r²SCAN predicts that Al$_6$N$_4$PAs [P3m1, #156] (cell parameters taken from Ga$_6$N$_4$PAs) has a mean distance to the closest neighbouring atom of 2.014 Å.